First-principles data

Ti8 W7(201) slab in P4₂/mnm, #136; r²SCAN; E_vac − EF: 3.7 eV
Al1 B1 Cu2 O4 in I-4, #82; vdW-DF2; V/N: 10 Å^3/atom
elemental rhodium (Rh) in Fm-3m, #225, (001) slab, 13.2 Å film; optB88-vdW; DOS near EF (about ±0.2 eV): 1.435 states/eV per atom
half-Heusler YPdSb in F-43m, (100) surface, ending in Pd over YSb; r²SCAN; E_vac − EF: 3.4 eV
Ca3 Ge4 Ir4 in I-43m, #217; r²SCAN; principal EFG component Vzz at the Ca site: -6.47 ×10²¹ V/m²; ηQ(Ca): 0.00; unsigned quadrupole coupling constant (QCC) of Ca: 6.38 MHz; highest Ca NQR frequency: 1.37 MHz; principal EFG component Vzz at the Ge site: -13.7 ×10²¹ V/m²; ηQ(Ge): 0.00
Ge1 Se3 Tl2 in P-1, #2, vanadium dopant on a Ge site, 1 in 6; HSE06; calculated widest band gap in the vicinity of the Fermi level: 1.853 eV; calculated occupied-unoccupied gap: 1.853 eV; cell spin magnetic moment: 1 μB; highest spin moment of any atom: 1.181 μB [lab value: undoped Ge1 Se3 Tl2 (triclinic, P-1): band gap = 1.7 eV]
AgCuZnGeTe4 in I-4, +1.5% biaxial strain in the (001) plane; HSE12s; V/N: 30 Å^3/atom
CsTlHgBr6 in P312; r2SCAN+rVV10; conduction-band effective mass: 1.10 mₑ
B4 Mn2 W1 in Immm, #71; PBEsol; average phonon-limited current spin polarization: 38 %; largest phonon-limited transport spin polarisation along any direction: 54 %; magnitude of the mean spin polarization P of the phonon-limited conductivity: 38 %; smallest principal value of the phonon-limited resistivity tensor at 300 K: 10.15 μΩ-cm
molybdenite (moly disulfide) in P6₃/mmc, #194, Se dopant on a S site paired with a vacancy on the Mo sublattice (Se_S–V_Mo); HSE06; association energy (> 0 is attractive) for p-type limit, EF = Ev: 0.18 eV; association energy (> 0 is attractive) for EF = Ev + Eg/2: 0.13 eV; association energy (> 0 is attractive) for neutral defects: 0.18 eV
Al2 Cu4 Mg1 Sc1 in P4/mmm, #123; r²SCAN; unsigned quadrupole coupling constant (QCC) of Mg: 1.11 MHz; highest Mg NQR frequency: 0.333 MHz; principal EFG component Vzz at the Cu site: -0.50 ×10²¹ V/m²; ηQ(Cu): 0.40; unsigned quadrupole coupling constant (QCC) of Cu: 2.67 MHz; highest Cu NQR frequency: 1.37 MHz
Au1 Ba2 Hf1 Se5 in Cmc2₁, #36; r2SCAN+rVV10; calculated band gap Eg: 0.0 eV